DFT results

zinc-doped GaAs with a dopant concentration of 10^19.3 cm⁻³, grown at 900 °C and anion share 0.8 by HSE (33% exact exchange) defect energies in mass action -> log10 hole carrier concentration (cm-3) 19.30, dopant supersaturation -0.372 eV